Computed values

compound, symmetry, functional, remark, result
RhPt2 intermetallic, No. 139, PET-OMat-S (machine-learned potential), -, volume of the unit cell 90.52 Å³; number of formula units Z 2
fluorite-type PtSn2, -, PET-MAD-S 1.6 (machine-learned potential), -, volume of the unit cell 272.0 Å³; number of atoms in the cell 12
MgZn3O4, Pmm2, rigid-ion Morse (force field), -, volume of the conventional unit cell 94.15 Å³; number of atoms in the cell 8
rhodium gallium arsenide Rh2Ga3As4, No. 115, r2SCAN+rVV10, -, cell volume (Z = 1) 184.6 Å³
zirconium gallium boride Zr2GaB, No. 166, PET-OMAD-S (machine-learned potential), -, unit cell volume (hexagonal axes) 208.4 Å³; number of atoms in the cell 12; volume per atom 17.37 Å³
La2Ti2SiO9, No. 12, r²SCAN, -, unit-cell volume 698.9 Å³; number of formula units Z 4
MnCo3, R-3m, r²SCAN, -, unit cell volume (hexagonal axes) 419.7 Å³; number of formula units Z 9; volume per atom 11.66 Å³
rubidium cobalt fluoride RbCoF4, No. 127, r²SCAN, -, unit cell volume (12 atoms) 180.1 Å³
platinum phosphide PtP, No. 166, r2SCAN+rVV10, -, "cell volume (hexagonal axes, 12 atoms) 196.1 Å³; volume per atom 16.34 Å³"
Mg2Cd2TeSe3, No. 5, HSE, -, conventional cell volume 467.6 Å³; number of formula units Z 2
Ni3InIO8, No. 166, r2SCAN+U, -, "cell volume V (hexagonal axes, Z = 3) 549.5 Å³; volume per atom 14.09 Å³"
Sr2Zn3In5 intermetallic, No. 72, r²SCAN, -, unit cell volume (Z = 4) 993.2 Å³; volume per atom 24.83 Å³
YSc3Cu4 intermetallic, No. 229, GGA-PBE, -, conventional cell volume 292.2 Å³; number of formula units Z 2
Sr8Ca intermetallic, No. 139, r²SCAN, -, volume of the conventional unit cell (Z = 2) 997.2 Å³
Mg2BiSbO6, No. 148, SevenNet-l3i5 (machine-learned potential), -, "unit cell volume (hexagonal axes, 30 atoms) 406.7 Å³"
barium palladium titanium oxide Ba2PdTiO6, No. 225, r2SCAN+rVV10, -, volume of the conventional unit cell (Z = 4) 507.6 Å³
potassium actinium osmium selenide KAc2OsSe6, No. 225, BEEF-vdW, doubtful, cell volume V (Z = 4) 1147 Å³
potassium tetrasilicate, No. 176, r2SCAN+rVV10, -, unit cell volume (Z = 2) 357.0 Å³
yttrium iron silicide YFe4Si2, No. 136, PET-OMat-S (machine-learned potential), -, unit cell volume 185.6 Å³; number of formula units Z 2
MgSc3Ag2 intermetallic, No. 123, r2SCAN+SOC, -, unit cell volume 126.2 Å³; number of atoms in the cell 6
Na6ZnSn2 intermetallic, No. 12, LDA, -, cell volume (18 atoms) 467.6 Å³
Er4Ir7Ge6, Im-3m, r²SCAN, -, cell volume (34 atoms) 573.2 Å³
titanium vanadium oxide TiV2O7, No. 205, r²SCAN, -, volume of the conventional unit cell 628.4 Å³; number of formula units Z 4; volume per atom 15.71 Å³
rock-salt hafnium(IV) carbide, -, GGA-PBEsol, -, volume of the conventional unit cell 97.94 Å³; number of atoms in the cell 8